Task: estimate the r²SCAN result for thorium monoarsenide (ThAs) (P6_3/mmc).
Answer: cell volume (4 atoms) 112.5 Å³

Task: estimate the r²SCAN result for post-perovskite MgGeO3 (Cmcm).
Answer: cell volume 181.8 Å³ and number of atoms in the cell 20

Task: estimate the r²SCAN result for NiCo5Ir4 (P4/mmm).
Answer: volume of the conventional unit cell (Z = 1) 126.1 Å³

Q: What does PET-OMat-S (machine-learned potential) give for InAl4Sb5 (R3m)?
A: The unit-cell volume (hexagonal axes, 30 atoms) is 942.3 Å³.

Q: What does r²SCAN give for Ti3B (Pnma)?
A: The unit-cell volume is 226.2 Å³, the number of atoms in the cell is 16 and the volume per atom is 14.14 Å³.

Task: estimate the PET-OMat-S (machine-learned potential) result for GaPt2Y3 (P4/mmm).
Answer: cell volume 131.7 Å³ and number of atoms in the cell 6

Q: What does PBE+D3(BJ) give for Sn3Cd3Zn2O8 (P4mm)?
A: The cell volume is 257.2 Å³, the number of formula units Z is 1 and the volume per atom is 16.08 Å³.

Task: estimate the PET-OMAD-S (machine-learned potential) result for TiZrSi (P4/nmm).
Answer: cell volume V 103.3 Å³ and number of atoms in the cell 6